1. ZrTa2B4 (Immm), (112) surface: RPBE adsorption energy of intact H$_{2}$O (RPBE) -0.72 eV